DFT results

Crystal, Symmetry, Theory, Unit cell volume [Å³], Number of formula units Z
Ag₂Ge₂Sr, "I4/mmm, no. 139", HSE06, 217.1, 2